Simulation summary

La2TiAu4O2 [Cmce], no spin by DFT-r2SCAN → ρ 10.52 g/cm³, energy of cohesion 5.16 eV/atom, density of states at the Fermi level 0.589 per eV per atom
CdZn2S3 [Cc] by r2SCAN+rVV10 → mean atomic volume 21 Å³/atom